With LDA, we obtain for tetragonal FeCo5Li2 [I4/mmm, no. 139] a total magnetic moment per atom of 1.18 μB/atom.

Calculations on CaMn2O4 [P21/m] with r2SCAN+U yield a total magnetic moment per atom of 0.00 μB/atom.

Calculations on Ti2FePt [P4/mmm] with r2SCAN yield a total magnetic moment per atom of 0.00 μB/atom.

With r2SCAN, we obtain for CrAm3N5 [I4/mcm] a total magnetic moment per atom of 2.00 μB/atom.

Calculations on tetragonal K4MnS4 [P4_2/nmc, no. 137] with r2SCAN+rVV10 yield a total magnetic moment per atom of 0.33 μB/atom.

With r2SCAN, we obtain for trigonal Ti3Fe8Pt [P3m1, no. 156] a total magnetic moment per atom of 1.34 μB/atom.

Calculations on monoclinic AgCoF4 [P2_1/c, no. 14] with r2SCAN+U yield a total magnetic moment per atom of 0.00 μB/atom.

With r2SCAN+rVV10, we obtain for La5Au2O2 [Fmmm] a total magnetic moment per atom of 0.07 μB/atom.